Calculated properties

Task: estimate the r2SCAN meta-GGA result for Nd₂WO₆ (space group P2₁2₁2₁).
Answer: rms displacement along one axis at 0 K (Nd) 0.032 Å, rms displacement along one axis at 0 K (W) 0.028 Å and rms displacement along one axis at 0 K (O) 0.057 Å

Q: What does r2SCAN meta-GGA give for Na₂NiH₅ (space group P4/mmm)?
A: The plasma frequency is 3.74 eV, the rms Fermi velocity is 8.50 ×10⁵ m/s, the resistivity times mean free path is 32.6 ×10⁻¹⁶ Ω m², the lowest plasma frequency is 1.94 eV, the highest plasma frequency is 5.86 eV and the resistivity times mean free path along best axis is 15.6 ×10⁻¹⁶ Ω m².

Q: What does r²SCAN+rVV10 give for CsP₇ (space group Pbcm)?
A: The volume is 26.1 Å³/atom.

Q: What does r²SCAN+rVV10 with HSE06 band edges give for a film of orthorhombic CsS(101) on α-CdP₂(100), fit 2?
A: The valence offset (film less substrate) is -1.15 eV and the conduction offset (film less substrate) is -0.564 eV.

Task: estimate the DFT (PBEsol) result for ordered Rb₁.₅K₀.₅S (space group P4̄m2).
Answer: lowest optical phonon at the zone centre (negative if imaginary) 52.24 cm⁻¹, mean electronic relative permittivity 3.247, long-wavelength refractive index (mean over directions) 1.802 and birefringence (extraordinary less ordinary index) 0.001

Task: estimate the r²SCAN+rVV10 result for Sb(BF₄)F₄ (space group P2₁/c).
Answer: volume 13.7 Å³/atom

Task: estimate the r2SCAN meta-GGA result for Nb₂PdGa₃ (space group P6₃/mmc).
Answer: electrons per atom (filled shells, Ga 4p) 2.3 and band centre from the Fermi level (filled shells, Ga 4p) -4.03 eV

Task: estimate the DD-RSH-CAM result for O vacancy in Sr2Zr7O16 (space group R-3) (site 6c at 0 0 0.43).
Answer: transition level above valence band (+2/0) 5.05 eV and transition level below conduction band (+2/0) 1.78 eV

Q: What does r²SCAN with HSE06 band edges give for a Srᵢ center in SrZrF₆ (space group Cmme) (remark: further charges may be stable)?
A: The zero phonon line (hole capture at charge +1) is 6.90 eV, the relaxation energy (hole capture at charge +1) is 1.80 eV, the mean phonon energy (hole capture at charge +1) is 48 meV, the classical barrier to nonradiative capture (hole capture at charge +1) is 3.60 eV, the emission peak if radiative (hole capture at charge +1) is 5.09 eV and the emission width at 300 K (hole capture at charge +1) is 0.81 eV.

Q: What does HSE06 hybrid DFT give for ordered Mg₀.₈Cd₀.₂Te (space group P3m1)?
A: The computed band gap is 2.49 eV.

Q: What does r2SCAN meta-GGA give for Pu₂HCl₃ (space group C2/m)?
A: The site moments (H) is 0.04 μB.

Task: estimate the r2SCAN meta-GGA result for La₂FeAgN (space group P4/mmm).
Answer: mean Bader charge (La) 1.41 e, mean Bader charge (Fe) 0.10 e, mean Bader charge (Ag) -1.25 e and mean Bader charge (N) -1.66 e